[r²SCAN+D3(BJ)] orthorhombic PtSe5Ta (space group Cmcm): volume of the unit cell = 631.2 Å³, number of formula units Z = 4
[PET-OMAD-S (machine-learned potential)] orthorhombic LaSe2 (space group Pma2): volume of the unit cell = 309.3 Å³, number of formula units Z = 4
[HSE06 hybrid DFT] rhombohedral Ag (space group R-3m): volume of the unit cell (hexagonal axes) = 159.5 Å³, number of atoms in the cell = 9, volume per atom = 17.73 Å³
[PET-OMat-S (machine-learned potential)] Zr2Sn (space group I4/mmm): volume of the unit cell = 135.8 Å³, number of formula units Z = 2
[r2SCAN meta-GGA] cubic I6Rb2W (space group Fm-3m): volume of the unit cell (36 atoms) = 1472 Å³, volume per atom = 40.90 Å³
[DFT-LDA] vacancy-ordered double perovskite Rb2TeCl6 (space group Fm-3m): volume of the unit cell = 952.4 Å³, number of formula units Z = 4, volume per atom = 26.46 Å³
[DFT (PBE)] rock-salt SrTe: volume of the unit cell (Z = 4) = 303.0 Å³, volume per atom = 37.88 Å³
[DFT-LDA] tetragonal NbRu (space group P4/nmm): volume of the unit cell (4 atoms) = 61.77 Å³, volume per atom = 15.44 Å³
[r2SCAN meta-GGA] cubic CoFeMnTi (space group F-43m): volume of the unit cell (Z = 4) = 200.0 Å³
[SOGGA11] monoclinic GaGeNSr2 (space group P2_1/m): volume of the unit cell = 247.4 Å³, number of formula units Z = 2
[r2SCAN meta-GGA] tetragonal BaPd2Y (space group P4/mmm): volume of the unit cell (4 atoms) = 99.80 Å³, volume per atom = 24.95 Å³
[r²SCAN+rVV10] triclinic C6H6N4O3Pb (space group P-1): volume of the unit cell (Z = 2) = 409.2 Å³, volume per atom = 10.23 Å³
[rev-vdW-DF2] trigonal MoS2TaTe2 (space group P3m1): volume of the unit cell (Z = 1) = 132.4 Å³, volume per atom = 22.07 Å³
[vdW-DF-C09] wurtzite OZn: volume of the unit cell (Z = 2) = 47.07 Å³, volume per atom = 11.77 Å³
[DFT (PBEsol)] defect chalcopyrite CdGa2Se4 (space group I-4): volume of the unit cell (Z = 2) = 353.7 Å³, volume per atom = 25.27 Å³
[PET-OMAD-S (machine-learned potential)] rhombohedral AsF6Li (space group R-3): volume of the unit cell (hexagonal axes, Z = 3) = 294.4 Å³, volume per atom = 12.27 Å³
[r2SCAN meta-GGA] tetragonal OSr4Zn2 (space group P4/nmm): volume of the unit cell (14 atoms) = 394.1 Å³
[DFT (PBEsol)] rhombohedral Ge5Si3 (space group R3m): volume of the unit cell (hexagonal axes) = 519.8 Å³, number of formula units Z = 3, volume per atom = 21.66 Å³
[r2SCAN meta-GGA] tetragonal Ge3W7 (space group P4_2/m): volume of the unit cell (40 atoms) = 617.6 Å³
[r2SCAN meta-GGA] YPd4CuGa2 (space group P4/mmm): volume of the unit cell = 125.9 Å³, number of atoms in the cell = 8
[HSE12s] monoclinic OS3Si2 (space group C2): volume of the unit cell (Z = 2) = 248.1 Å³
[DFT (PBEsol)] trigonal F2Fr3H (space group P-3m1): volume of the unit cell (6 atoms) = 176.8 Å³
[r2SCAN meta-GGA] hexagonal Ag3Cu3Sn2 (space group P-6m2): volume of the unit cell = 132.7 Å³, number of formula units Z = 1
[DFT (PBEsol)] Cs6AgAuO2 (space group P-6m2): volume of the unit cell (10 atoms) = 371.9 Å³, volume per atom = 37.19 Å³